{"formula": "Nb₂SeF₁₄(110)", "sg": "P2₁/c", "xc": "r2SCAN+rVV10", "surface energy [J m⁻²]": 0.14}